Cu3 Ge4 Mg1 Y2 [P-4m2]
functional: r²SCAN
Poisson ratio: 0.31
density: 6.41 g/cm³
hydrostatic bulk modulus: 95.5 GPa